Within r2SCAN meta-GGA, La2Co12As7 (space group P-6) is found to have a La 5d partial density of states at the Fermi level per eV per La atom of 0.34, a La 4f partial density of states at the Fermi level per eV per La atom of 0.053, a Co 3d partial density of states at the Fermi level per eV per Co atom of 0.56, an As 4s partial density of states at the Fermi level per eV per As atom of 0.017 and an As 4p partial density of states at the Fermi level per eV per As atom of 0.18.
Y2Rh6SiB (space group #225) was studied in r2SCAN meta-GGA, where its Y 4d partial density of states at the Fermi level per eV per Y atom equals 0.043, its Rh 4d partial density of states at the Fermi level per eV per Rh atom equals 1.14, its Si 3p partial density of states at the Fermi level per eV per Si atom equals 0.016 and its B 2p partial density of states at the Fermi level per eV per B atom equals 0.018.
Sr2CoPdN (space group #123) was studied in r2SCAN meta-GGA, where its Sr 4d partial density of states at the Fermi level per eV per Sr atom equals 0.18, its Co 3d partial density of states at the Fermi level per eV per Co atom equals 0.15, its Pd 4d partial density of states at the Fermi level per eV per Pd atom equals 0.11 and its N 2p partial density of states at the Fermi level per eV per N atom equals 0.015.
Mg4ZnGa (space group #166) was studied in r2SCAN meta-GGA, where its Zn 3d partial density of states at the Fermi level per eV per Zn atom equals 0.003, its Ga 4s partial density of states at the Fermi level per eV per Ga atom equals 0.040 and its Ga 4p partial density of states at the Fermi level per eV per Ga atom equals 0.90.
YPt2Al9 (space group #141) was studied in r2SCAN meta-GGA, where its Y 4d partial density of states at the Fermi level per eV per Y atom equals 0.75, its Pt 5d partial density of states at the Fermi level per eV per Pt atom equals 0.14 and its Al 3p partial density of states at the Fermi level per eV per Al atom equals 0.21.
RhPt3Ge2 (space group #26) was studied in r2SCAN meta-GGA, where its Rh 4d partial density of states at the Fermi level per eV per Rh atom equals 0.51, its Pt 5d partial density of states at the Fermi level per eV per Pt atom equals 0.17, its Ge 4s partial density of states at the Fermi level per eV per Ge atom equals 0.030 and its Ge 4p partial density of states at the Fermi level per eV per Ge atom equals 0.14.
Within r2SCAN meta-GGA, HfCuZn4 (space group #123) is found to have a Hf 5d partial density of states at the Fermi level per eV per Hf atom of 1.05, a Cu 3d partial density of states at the Fermi level per eV per Cu atom of 0.056 and a Zn 3d partial density of states at the Fermi level per eV per Zn atom of 0.010.
Eu2Pt2In (space group #15) was studied in r2SCAN meta-GGA, where its Eu 5d partial density of states at the Fermi level per eV per Eu atom equals 0.36, its Eu 4f partial density of states at the Fermi level per eV per Eu atom equals 0.66, its Pt 5d partial density of states at the Fermi level per eV per Pt atom equals 0.18, its In 5s partial density of states at the Fermi level per eV per In atom equals 0.039 and its In 5p partial density of states at the Fermi level per eV per In atom equals 0.51.
IrP4 (space group #14) was studied in r2SCAN meta-GGA, where its Ir 5d partial density of states at the Fermi level per eV per Ir atom equals 0.18 and its P 3p partial density of states at the Fermi level per eV per P atom equals 0.083.
Within r2SCAN meta-GGA, SrLaMgZn (space group #216) is found to have a Sr 4d partial density of states at the Fermi level per eV per Sr atom of 0.60, a La 5d partial density of states at the Fermi level per eV per La atom of 1.21, a La 4f partial density of states at the Fermi level per eV per La atom of 0.15 and a Zn 3d partial density of states at the Fermi level per eV per Zn atom of 0.007.
Within r2SCAN meta-GGA, CoNi2Cu (space group #123) is found to have a Co 3d partial density of states at the Fermi level per eV per Co atom of 1.03, a Ni 3d partial density of states at the Fermi level per eV per Ni atom of 0.68 and a Cu 3d partial density of states at the Fermi level per eV per Cu atom of 0.17.
LiCo6P4 (space group #187) was studied in r2SCAN meta-GGA, where its Co 3d partial density of states at the Fermi level per eV per Co atom equals 0.48 and its P 3p partial density of states at the Fermi level per eV per P atom equals 0.14.